| formula | symmetry | functional | result |
|---|---|---|---|
| Ir3Cu5 | P4mm, No. 99 | DFT (PBEsol) | unit cell volume (Z = 1) 100.6 Å³ |
| Sc5SiTe4 | I4/m | PET-OMat-S (machine-learned potential) | volume of the unit cell 496.2 Å³; number of atoms in the cell 20 |